Simulation summary

Task: estimate the r2SCAN+rVV10 result for Co2Al9(101) on ScB2(0001).
Answer: ideal work of separation (W_sep) 4.19 J m-2, closest atomic contact across the interface 2.09 angstrom and contact potential difference V_CPD -1.46 eV

Q: What does r2SCAN+U give for tetragonal Mg6ZnCoO8 (No. 123)?
A: The V_zz(Zn) is 0.113 ×10²¹ V/m², the Zn quadrupolar asymmetry parameter η_Q is 0.54, the Zn NQCC (absolute value) is 0.332 MHz, the highest NQR transition frequency for Zn is 0.095 MHz, the V_zz(Co) is 10.8 ×10²¹ V/m² and the Co quadrupolar asymmetry parameter η_Q is 0.02.

Q: What does r2SCAN+U give for trigonal CsKUCl6 (No. 163)?
A: The mean Bader basin volume V_Bader of Cs is 40.4 Å³, the mean Bader basin volume V_Bader of K is 22.1 Å³, the mean Bader basin volume V_Bader of U is 19.1 Å³ and the mean Bader basin volume V_Bader of Cl is 36.7 Å³.

Task: estimate the DFT (r2SCAN) result for Ca5V3O13 (P63/m).
Answer: distance to the convex hull 9 meV atom⁻¹, cohesive energy per atom 5.94 eV/atom and ρ_calc 3.21 g/cm3

Task: estimate the r2SCAN+rVV10 with HSE06 band edges result for trigonal SiO2(01-11)/AlF3(10-14).
Answer: valence band offset of SiO2 with respect to AlF3 3.12 eV and conduction band offset of SiO2 with respect to AlF3 0.24 eV

Task: estimate the DFT (r2SCAN) result for rhombohedral MgIn2HfO6 (No. 146).
Answer: Raman shift of the strongest line 459 1/cm, Raman peak area percent (strongest line) 14, scattering efficiency of the most intense Raman band 37 ×10⁻⁹ per cm per sr, differential Raman cross section per unit volume summed over all lines 260 ×10⁻⁹ per cm per sr and average ion-clamped dielectric constant 4.06

Q: What does DFT (r2SCAN) give for glassy FeCrP (atomic ratio Fe:Cr:P = 70:9:21) (remark: a learned potential made the glass)?
A: The density d is 6.97 g/cm3.

Q: What does DFT (r2SCAN) give for WGaSi (P-1) (no spin)?
A: The volume is 14.3 A^3/atom.

Task: estimate the DFT (r2SCAN) result for orthorhombic Sr3Pd2Ga2 (No. 57).
Answer: minimum palladium–gallium bond distance d_min 2.64 angstrom, minimum strontium–palladium bond distance d_min 3.10 angstrom and minimum strontium–gallium bond distance d_min 3.13 angstrom

Q: What does DFT (r2SCAN) give for ScNi5 (Cmmm)?
A: The ω_p is 3.83 eV, the rms band velocity at the Fermi level is 3.08 ×10⁵ m/s, the figure of merit ρ_0λ is 12.6 ×10⁻¹⁶ Ω m², the ω_p,min is 3.14 eV, the largest intraband plasma frequency is 4.18 eV and the resistivity × MFP along the best axis is 10.0 ×10⁻¹⁶ Ω m².

Task: estimate the r2SCAN+rVV10 result for amorphous As19Se37S31Te13 (remark: a learned potential made the glass; this method failed its lab check; its conductivities tend to be low).
Answer: 600 K thermal conductivity by the Allen-Feldman (AF) method 0.141 W m⁻¹ K⁻¹

Q: What does DFT (r2SCAN) give for rhombohedral AuGaO2 (No. 166)?
A: The distance to the convex hull is 3 meV atom⁻¹, the cohesive energy per atom is 4.32 eV/atom, the ρ_calc is 10.31 g/cm3 and the formation energy with SOC is -1.327 eV/atom.

Task: estimate the DFT (r2SCAN) result for Rb6TiF12 (R-3).
Answer: volume 21.5 A^3/atom

Task: estimate the r2SCAN+rVV10 result for δ-NbN(100) on LuMg(110).
Answer: ideal work of separation (W_sep) 2.67 J m-2, closest atomic contact across the interface 2.20 angstrom and contact potential difference V_CPD -0.75 eV

Task: estimate the DFT (r2SCAN) result for Ca2MgVO4 (Cmmm) (remark: not the ground state; doubtful).
Answer: direction-averaged hole mass m_h (harmonic mean) 4.481 mₑ

Q: What does DFT (r2SCAN) give for a (001) slab of orthorhombic potassium triiodide (KI3) (No. 62)?
A: The surface energy per unit area is 0.09 J m-2.